compound, symmetry, method, electron band mass [m₀]
tetragonal AgUF6, "P42/mcm, no. 132", r2SCAN+U, 23.00